In4Sb3I3 (P2/m, No. 10) was studied in GGA-PBEsol, where its unit cell volume (10 atoms) equals 331.2 Å³. Within r2SCAN meta-GGA, BaSrSnTe3 (C2/m) is found to have a unit cell volume of 925.7 Å³ and a number of atoms in the cell of 24. KTlCdHfS4 (I222) was studied in PET-OMat-S+D3(BJ) (machine-learned potential), where its unit cell volume (16 atoms) equals 397.4 Å³ and its volume per atom equals 24.84 Å³. Within r2SCAN meta-GGA, OsMnSr2O6 (I4/m, No. 87) is found to have a unit cell volume (20 atoms) of 242.2 Å³. Within SevenNet-0+D3(BJ) (machine-learned potential), beta-NaFeO2-type magnesium silicon nitride is found to have a unit cell volume (16 atoms) of 169.4 Å³ and a volume per atom of 10.59 Å³. Within GGA-PBE, YCuCoP2 (I-4m2) is found to have a unit cell volume of 144.7 Å³ and a number of formula units Z of 2. InSH (P-6m2, No. 187) was studied in r2SCAN meta-GGA, where its unit cell volume equals 43.61 Å³ and its number of formula units Z equals 1. Rh2BaGe2 (I4/mmm, No. 139) was studied in PET-OMAD-S (machine-learned potential), where its unit cell volume equals 205.0 Å³, its number of atoms in the cell equals 10 and its volume per atom equals 20.50 Å³.